Q: What does r²SCAN+rVV10 give for LiMn₃S₄F₂ in P3̄m1?
A: The min. optical phonon freq. at Γ (imag. as negative) is 31.45 cm^-1.

Q: What does r2SCAN give for BaSc₄S₆ in Cmcm?
A: The PDOS(E_F) of barium 5d orbitals per eV per atom of Ba is 0.11, the PDOS(E_F) of scandium 3d orbitals per eV per atom of Sc is 0.98 and the PDOS(E_F) of sulfur 3p orbitals per eV per atom of S is 0.070.

Q: What does r2SCAN give for CaRhPN in P4/nmm?
A: The elastic tensor component C11 is 224 GPa, the elastic tensor component C12 is 110 GPa, the elastic tensor component C13 is 83.0 GPa, the elastic tensor component C33 is 295 GPa, the elastic tensor component C44 is 64.6 GPa and the elastic tensor component C66 is 116 GPa.

Q: What does r2SCAN give for V₄Ta₅ in I4/mmm?
A: The average volume per atom is 16.0 Å³/atom.

Q: What does r²SCAN+U give for SrFe₂O₄ in P2₁/m?
A: The formation energy relative to the convex hull is 20 meV atom⁻¹ and the crystal density is 4.99 g/cc.

Task: estimate the r2SCAN result for GdAgZnP₂ in P3m1.
Answer: m_e* (∥ ab) 0.53 m_e and electron m* (∥ c) 0.48 m_e

Task: estimate the r2SCAN result for CaPtInSn in Amm2.
Answer: maximum ρλ over the transport axes 26.2 ×10⁻¹⁶ Ω m²

Task: estimate the r2SCAN result for Yb in Im3̄m.
Answer: Yb 5d orbital occupancy per atom 1.5, mean energy of the filled ytterbium 5d states measured from the Fermi level -1.16 eV, Yb 4f orbital occupancy per atom 13.8 and mean energy of the filled ytterbium 4f states measured from the Fermi level -0.35 eV

Q: What does r²SCAN with spin–orbit coupling give for Mn₂Pd₃Ag in P4/mmm?
A: The orbital moment of Ag for c-axis magnetisation is 0.003 Bohr magnetons and the silver orbital moment m_orb for S ∥ a is 0.004 Bohr magnetons.

Q: What does r2SCAN give for a neutral In-on-Ni antisite (site 1 of 2) in Ni6InSb in P-6m2 (24-atom cell)?
A: The mean density of states in a window of roughly ±0.4 eV centred on E_F is 0.692 states/eV per atom.

Task: estimate the r2SCAN result for the (010) surface of AuSn2 in Pbca (ending in Sn over Au).
Answer: outward relaxation of surface Sn atoms relative to the slab center -0.27 Å

Task: estimate the HSE06 result for Ni₂GeF₈ in C2/m.
Answer: largest magnitude of the magnetisation integrated over one Ni-centred atomic sphere 1.76 Bohr magnetons

Q: What does r2SCAN give for YbBi2O4Br in P4/mmm?
A: The total magnetic moment per atom is 0.00 Bohr magnetons per atom.

Task: estimate the r²SCAN with spin–orbit coupling result for C₁₃H₁₉N₃S₂ in P1̄.
Answer: VB spin splitting 0.00 meV, valence-band spin-splitting strength α_v 0.00 eV Å, SOC-induced conduction-band spin splitting 0.00 meV and spin-splitting coefficient α_CB 0.00 eV Å

Q: What does PBEsol+SOC give for Br incorporated on the S sublattice (Br(S)) in UOS in P4/nmm (site fraction 1/8)?
A: The total magnetic moment per cell is 13.12 Bohr magnetons, the largest on-site spin moment is 1.628 Bohr magnetons and the max. abs. orbital moment on a single atom is 2.126 Bohr magnetons.

Q: What does r2SCAN give for CaScPt2Ga4 in Amm2?
A: The average Bader volume per Ca atom is 12.5 Å3, the average Bader volume per Sc atom is 11.9 Å3, the average Bader volume per Pt atom is 25.0 Å3 and the average Bader volume per Ga atom is 16.9 Å3.

Q: What does r2SCAN give for TbBS3 in Pna21 (at 600 K)?
A: The median heat-carrier MFP is 17 nm, the median velocity of the phonons responsible for heat conduction is 2.6 km s⁻¹ and the median lifetime of heat-carrying phonons is 5.2 ps.

Q: What does r²SCAN+rVV10 give for Ra₄Fe₂S₄I₅ in I4/m?
A: The crystal binding energy relative to isolated atoms is 4.16 eV atom⁻¹, the crystal density is 5.73 g/cc and the SOC-corrected formation energy is -1.739 eV atom⁻¹.

Task: estimate the r2SCAN result for Al11O15N in P1.
Answer: band-gap shift per unit pressure 40.9 meV/GPa, computed hydrostatic deformation potential of the gap (dE_g/dlnV) -8.98 eV and B 220 GPa

Task: estimate the r2SCAN result for Li₆TeO₆ in R3̄.
Answer: elastic tensor component C15 -10.4 GPa

Q: What does r²SCAN with spin–orbit coupling give for electrons as charge carriers in MoTe₄Br in P1̄ (remark: The undoped crystal's own electrons and holes change the coefficient by 10 μV/K or more up to 10¹⁸ per cm³ at 900 K, and the second set's often at heavier doping and lower temperature too. Those values hang on the gap, and on giving electrons and holes the same relaxation time. r2SCAN usually makes a gap too narrow. HSE06 gives these bands a gap of 1.29 eV)?
A: The Seebeck coefficient (1e+18 cm⁻³ doping, 600 K) is -635 μV/K, the Seebeck coefficient (1e+19 cm⁻³ doping, 600 K) is -438 μV/K, the Seebeck coefficient (1e+20 cm⁻³ doping, 600 K) is -247 μV/K and the Seebeck coefficient (1e+21 cm⁻³ doping, 600 K) is -81 μV/K.

Q: What does r2SCAN give for Sc₁₀NiZn₃ in P6₃/mmc?
A: The total magnetic moment per atom is 0.00 Bohr magnetons per atom.

Q: What does r2SCAN give for AlHf₄S₈ in F4̄3m?
A: The rigidity modulus is 34.2 GPa, the modulus of elasticity in tension is 89.0 GPa, the Poisson coefficient is 0.30, the crystal density is 6.10 g/cc, the B is 73.7 GPa and the universal anisotropy index A^U is 0.00.

Q: What does HSE06 with spin–orbit coupling give for holes in Pb₂CdO₂Cl₂ in C2/m?
A: The maximum power factor divided by relaxation time at room temperature is 7.4 ×10¹⁰ W/(m K² s), the maximum power factor divided by relaxation time at 600 K is 18 ×10¹⁰ W/(m K² s) and the maximum power factor divided by relaxation time at 900 K is 25 ×10¹⁰ W/(m K² s).

Q: What does r2SCAN give for LiAg₃O₄ in P1̄?
A: The crystal density is 6.36 g/cc, the decomposition energy (negative if stable) is 22 meV atom⁻¹, the crystal binding energy relative to isolated atoms is 3.20 eV atom⁻¹ and the electronic DOS g(E_F) is 0.27 per eV per atom.

Q: What does r²SCAN+rVV10 shifted to the HSE06 gap give for NaAuBr₄·2H₂O in Pnma?
A: The RI (long-wavelength limit) is 2.11, the optical permittivity ε_opt is 4.47, the RI at 589 nm is 2.49, the birefringence in the long-wavelength limit is 0.672, the Δn(589 nm) is 1.102 and the direct-transition absorption onset at α = 1 × 10⁴ cm⁻¹ is 2.21 eV.

Task: estimate the r²SCAN+rVV10 result for C₁₀H₁₂Cl₂N₄O₂Zn in P1̄.
Answer: Zn-site V_zz -7.17 ×10²¹ V/m², η of the EFG at Zn 0.85, absolute value of eQV_zz/h at the zinc nucleus 21.2 MHz and frequency of the uppermost Zn NQR line 5.73 MHz

Q: What does r2SCAN give for MgAg₃Zn₂ in Cmmm?
A: The free-carrier plasma energy without interband screening is 7.93 eV, the lowest principal unscreened plasma frequency is 7.40 eV, the localized surface plasmon resonance quality factor −ε_1/ε_2 at 633 nm is 1.4, the solar energy absorption of an opaque layer is 19 %, the daylight transmission at 10 nm thickness is 35 % and the width of the hyperbolic frequency range is 0.00 eV.

Task: estimate the r2SCAN result for Fe₂Co₄GaSi(112̄0) surface in R3̄m.
Answer: WF 4.74 eV

Task: estimate the HSE06 result for Sr₄Zn₄Bi₃AsF₄ in I4mm.
Answer: mixing energy relative to SrZnBiF and SrZnAsF in the P4/nmm structure 11.13 meV atom⁻¹

Q: What does r2SCAN give for VW₆Mo in Cmmm?
A: The maximum ρλ over the transport axes is 9.99 ×10⁻¹⁶ Ω m².

Q: What does r2SCAN give for MgZrInGa in Pmmm?
A: The reflectivity at 450 nm is 57 %, the reflectivity at 550 nm is 55 %, the reflectivity at 633 nm is 54 % and the reflectivity at 650 nm is 54 %.